DFT results

* CuInSTe (space group Cc): r²SCAN + spin-orbit coupling (remark: The undoped crystal's own electrons and holes change the coefficient by 10 μV/K or more up to 10¹⁸ per cm³ at 600 K and up to 10¹⁹ at 900 K, and the second set's often at heavier doping and lower temperature too. Those values, of which some even have their sign reversed, hang on the gap, and on giving electrons and holes the same relaxation time. r2SCAN usually makes a gap too narrow. HSE06 gives these bands a gap of 1.00 eV) undoped conductivity over relaxation time (300 K) 0.00032 ×10¹⁸ per Ω m s, undoped conductivity over relaxation time (600 K) 0.059 ×10¹⁸ per Ω m s, undoped conductivity over relaxation time (900 K) 0.42 ×10¹⁸ per Ω m s
* Al3GaIn3P7 (space group Imm2), neutral Li at an interstitial site (Li_i), 28-atom simulation cell, with respect to the elemental phases: r²SCAN+D4 (remark: doubtful) formation energy 0.53 eV
* CuF6Te (space group C2/c): HSE calculated least direct gap 3.18 eV, calculated band gap with spin-orbit coupling 3.07 eV
* Pt5Se8Te2 (space group P3m1), As substituting for Se (site 5 of 8), 1 in 24: MS-PBEl density of states within about 0.4 eV of the Fermi level 0.274 states/eV per atom
* Mg2Ni (space group Fddd): r²SCAN states at the Fermi level per eV per atom of its element (Ni 3d) 0.43
* BeCu2SnTe4 (space group I-4), 600 K: r²SCAN+rVV10 frequency below which heat is carried in 100 nm grains (50%) 44 cm-1, frequency below which heat is carried in 100 nm grains (90%) 81 cm-1
* junction between BaZr0.25Hf0.75O3 and PbZrO3, (001) orientation, at the in-plane lattice constant of PbZrO3: a dielectric-dependent hybrid + spin-orbit coupling (remark: this method failed a lab check: barrier for electrons) electron barrier from the first layer into the second -1.051 eV
* ClCoF (space group P21/m): rVV10 lowest optical phonon at the zone centre (negative if imaginary) 85.39 cm⁻¹
* CoMg5Pd4 (space group P4/mmm): rMGGAC density of states within about 0.2 eV of the Fermi level 0.363 states/eV per atom
* Y2MnGa3 (space group P63/mmc), (10-10) surface, 14.3 Å film: HSEsol calculated band gap 0.00 eV
* In4SnTe3 (space group I4/mcm), Mössbauer hyperfine parameters of 119Sn: r²SCAN+rVV10 isomer shift against CaSnO3 or SnO2 (Sn) 3.54 mm/s, field gradient's asymmetry (Sn) 0.00
* MgTiRhIn (space group P4mm): r²SCAN states at the Fermi level 0.25 per eV per atom
* FrLaS2 (space group P63/mmc): r²SCAN + spin-orbit coupling valence spin splitting 0.00 meV, valence spin splitting coefficient α 0.00 eV Å, conduction spin splitting 0.00 meV, conduction spin splitting coefficient α 0.00 eV Å
* AgAuW10 (space group C2/m): GGA-PBEsol lowest optical phonon at the zone centre (negative if imaginary) 26.49 cm⁻¹
* V2Au3 (space group P4/nmm): r²SCAN mean Bader basin volume (V) 11.2 Å³, mean Bader basin volume (Au) 19.9 Å³
* F2Ra2Te (space group I4/mmm): r²SCAN+rVV10 formation energy -3.29 eV per atom
* As4Pt3ScSr2 (space group P-4m2): r²SCAN quadrupole coupling size (Sc) 8.92 MHz, highest NQR line (Sc) 1.91 MHz
* MoO8TiY2 (space group I-4), electron carriers: r²SCAN + spin-orbit coupling highest power factor over relaxation time (300 K) 10 ×10¹⁰ W/(m K² s), highest power factor over relaxation time (600 K) 14 ×10¹⁰ W/(m K² s), highest power factor over relaxation time (900 K) 14 ×10¹⁰ W/(m K² s)
* spinel cadmium iron oxide: r²SCAN+U calculated band gap 2.40 eV; vs measured: band gap = 2.3 eV
* glassy Al0.25Si0.125O0.625, W-for-Al substitution (W_Al), mean across sites: r²SCAN (remark: the same calculation in HSE06 failed its lab check; a learned potential made the glass) transition level above valence band (+2/+1) 1.72 eV, transition level above valence band (+1/0) 2.85 eV, transition level above valence band (0/-1) 3.60 eV
* AgBi2Sm (space group P4/nmm): r²SCAN bulk modulus 63 GPa
* CdMnSe2 (space group P-3m1), superlattice period 3 + 3: MACE-MPA-0 (machine-learned potential) (remark: not the ground state) formation energy -0.43 eV per atom
* stannite-type CZSiS: r²SCAN quadrupole coupling size (Zn) 9.83 MHz, highest NQR line (Zn) 2.95 MHz, field gradient Vzz (Si) 0.12 ×10²¹ V/m², field gradient's asymmetry (Si) 0.00, field gradient Vzz (S) 9.75 ×10²¹ V/m², field gradient's asymmetry (S) 0.47
* sodium cuprate(III) (space group Cmcm): r²SCAN+U shear modulus 32 GPa, Young's modulus 84 GPa
* Ca2MnO4 (space group Cmce): r²SCAN+U elastic constant (C44) 122 GPa, elastic constant (C55) 80.8 GPa, elastic constant (C66) 64.3 GPa
* R32 Ni3S2(10-11) on Fm-3m Li2O(111): r²SCAN+rVV10 (remark: this method failed a lab check: work of separation) work of separation 0.552 J/m²
* Eu2F8Rb (space group C2/m): r²SCAN field gradient Vzz (Rb) -0.70 ×10²¹ V/m², field gradient's asymmetry (Rb) 0.47, quadrupole coupling size (Rb) 2.25 MHz, highest NQR line (Rb) 1.17 MHz
* monoclinic CuAl(001)/hexagonal Pr(0001) interface: r²SCAN+rVV10 work of separation 2.83 J/m², shortest distance across 2.81 Å, contact potential 1.11 eV
* V6IrNi (space group Pm-3), Cu substituting for Ir, 1 in 4: GGA-PBEsol density of states within about 0.4 eV of the Fermi level 1.115 states/eV per atom
* Li3CuH4 (space group Pmn21): r²SCAN calculated band gap 2.48 eV
* InLi8 (space group I4/mmm): r²SCAN (remark: doubtful: the k-mesh, or the interpolation on it, may be too coarse) density of states within about 0.2 eV of the Fermi level 0.372 states/eV per atom
* CaNi14Y3 (space group R3m): r²SCAN mean Bader charge (Ca) 1.23 e, mean Bader charge (Y) 1.66 e, mean Bader charge (Ni) -0.44 e